First-principles data

crystal; space group; system; theory; remark; result
HfMoO4(110) surface; C2/m; O termination above Mo, from the bulk band edges; r2SCAN+U; -; surface electron affinity 4.7 eV
In2SbS; P4/mmm; -; HSE06; doubtful: the k-mesh, or the interpolation on it, may be too coarse; lowest optical phonon at the zone centre (negative if imaginary) -84.17 cm⁻¹
Ca2CoTiO6; P21/c; -; r2SCAN+U; -; energy of formation -2.7 eV per atom
FeZr6Cl14; Cmce; -; HSE06; -; "theoretical least direct gap 2.32 eV; theoretical band gap with spin-orbit coupling 2.28 eV"
rock-salt MgSe; -; point defect F_Se; DD-RSH-CAM; -; "transition level above valence band (+1/0) 3.08 eV; transition level below conduction band (+1/0) 0.01 eV"
ThMgHg; P-62m; -; r2SCAN; -; "permittivity at 633 nm (ε1) -16; permittivity at 633 nm (ε2) 27"
CsKNa2Te2; P4mm; -; HSE06; -; energy of formation -1.1 eV per atom
CuSi2P3; Cc; conduction electrons; HSE06+SOC; -; "Seebeck coefficient at 900 K (doping 1e+18 per cm³) -567 μV/K; Seebeck coefficient at 900 K (doping 1e+19 per cm³) -445 μV/K; Seebeck coefficient at 900 K (doping 1e+20 per cm³) -257 μV/K; Seebeck coefficient at 900 K (doping 1e+21 per cm³) -103 μV/K"